Simulation summary

CsCl-type HfOs
functional: GGA-PBEsol
volume of the conventional unit cell: 33.53 Å³
number of atoms in the cell: 2

BaTa$_{2}$Se$_{6}$ in P$\bar{3}$1m
functional: DFT-LDA
volume of the conventional unit cell (9 atoms): 249.3 Å³

NbZnLa$_2$O$_6$ in P4/mmm
functional: PET-OMat-S (machine-learned potential)
volume of the conventional unit cell (10 atoms): 132.6 Å³

GeBiSbTe4 in R3m, no. 160
functional: DFT-LDA
volume of the conventional unit cell (hexagonal axes): 637.1 Å³
number of atoms in the cell: 21

CePtZn in Pnma
functional: PET-OMat-S (machine-learned potential)
volume of the conventional unit cell (12 atoms): 245.3 Å³

WO$_{2}$ (tungsten(IV) oxide) in R3m
functional: rVV10
volume of the conventional unit cell (hexagonal axes): 105.2 Å³
number of atoms in the cell: 9

SbB$_{5}$N$_{6}$ in R32
functional: GFN1-xTB (tight binding)
volume of the conventional unit cell (hexagonal axes): 368.6 Å³
number of formula units Z: 3
volume per atom: 10.24 Å³

GeSi2N4 in Imma
functional: r²SCAN
volume of the conventional unit cell: 246.2 Å³
number of formula units Z: 4
volume per atom: 8.794 Å³

Sr3ZnGe3Si2 in P-62m
functional: MACE-MPA-0 (machine-learned potential)
volume of the conventional unit cell (9 atoms): 213.7 Å³

LaCN2Cl in P21/m
functional: GGA-PBEsol
volume of the conventional unit cell (Z = 2): 155.1 Å³
volume per atom: 15.51 Å³

Si$_{5}$GeSb$_{8}$ in Pm
functional: GGA-PBE
volume of the conventional unit cell: 464.3 Å³
number of formula units Z: 1

NbSe$_{5}$ in P$\bar{1}$
functional: r2SCAN+rVV10
volume of the conventional unit cell (12 atoms): 307.0 Å³

BaPdGa in P2$_{1}$3
functional: GGA-PBEsol
volume of the conventional unit cell (12 atoms): 316.8 Å³

InSbTe$_{3}$ in Cmc2$_{1}$
functional: HSE06+D3
volume of the conventional unit cell: 648.4 Å³
number of atoms in the cell: 20

YHf$_{2}$Ta$_{6}$N$_{10}$ in Pm
functional: r²SCAN
volume of the conventional unit cell (Z = 1): 223.8 Å³

AuInSSe in Cm
functional: r²SCAN
remark: doubtful: this method may have relaxed the cell to another structure than the given one
volume of the conventional unit cell (8 atoms): 216.4 Å³
volume per atom: 27.05 Å³

K$_{2}$CdSnO$_{4}$ in I$\bar{4}$
functional: r2SCAN+D3(BJ)-ATM
volume of the conventional unit cell: 283.2 Å³
number of atoms in the cell: 16
volume per atom: 17.70 Å³

Sr$_{2}$ZnCoO$_{4}$ in P3$_{1}$21
functional: r2SCAN+U
volume of the conventional unit cell (Z = 3): 365.5 Å³
volume per atom: 15.23 Å³

zinc-blende CdSe in F-43m
functional: DFT-LDA
volume of the conventional unit cell (Z = 4): 220.3 Å³

Nb$_{6}$BeSn in Pm$\bar{3}$
functional: r²SCAN
volume of the conventional unit cell (Z = 1): 139.4 Å³

Sc$_{2}$PdSn in P2$_{1}$/m
functional: r²SCAN
volume of the conventional unit cell (8 atoms): 167.6 Å³

SrIr$_{2}$As$_{2}$ in I4/mmm
functional: r²SCAN
volume of the conventional unit cell (Z = 2): 201.9 Å³
volume per atom: 20.19 Å³

GeSiN$_{2}$O in P2$_{1}$
functional: GGA-PBE
volume of the conventional unit cell (Z = 2): 131.9 Å³

NaSi$_{2}$N$_{3}$ in Cmc2$_{1}$
functional: r2SCAN+rVV10
volume of the conventional unit cell: 251.8 Å³
number of formula units Z: 4
volume per atom: 10.49 Å³

TiSTe in P6$_{3}$mc
functional: PBE+D3(BJ)
volume of the conventional unit cell: 133.9 Å³
number of atoms in the cell: 6

AuGa8 in R-3m
functional: r²SCAN
volume of the conventional unit cell (hexagonal axes): 499.0 Å³
number of atoms in the cell: 27

Sn2Pb2Se3Te in P4/mmm
functional: PET-OMAD-S (machine-learned potential)
volume of the conventional unit cell (8 atoms): 230.7 Å³

CaRuAs$_{2}$ in P4/nmm
functional: r²SCAN
volume of the conventional unit cell: 163.2 Å³
number of atoms in the cell: 8

PbCd3S2Te2 in P3m1
functional: MACE-MPA-0 (machine-learned potential)
volume of the conventional unit cell (8 atoms): 268.0 Å³

LaVO4 in I41/a
functional: GGA-PBEsol
volume of the conventional unit cell: 316.4 Å³
number of atoms in the cell: 24

Li8SeS3 in Pm-3m
functional: r²SCAN
volume of the conventional unit cell: 194.1 Å³
number of formula units Z: 1

SrZrTeO$_{6}$ in P312
functional: WC
volume of the conventional unit cell (Z = 1): 132.4 Å³